DFT results

r2SCAN+rVV10 gives PtSe₂O₅ in No. 15 a formation energy of -0.67 eV/atom.
DFT (r2SCAN) predicts that a V₃Pt contact to zinc oxide (101̄0) has an interface energy of 1.21 J/m².
r2SCAN+rVV10 gives SrSnOTe in No. 62 (at T = 300 K) a cubic forces at classical thermal displacements percent of harmonic of 20, a four phonon percent of heat carrying phonons scattering of 13 and a tunnelling percent of conductivity of 12.
HSE06 with spin–orbit coupling predicts that the indium gallium phosphide In₇GaP₈ in No. 216 has a undoped Seebeck coefficient (900 K) of -446 μV/K.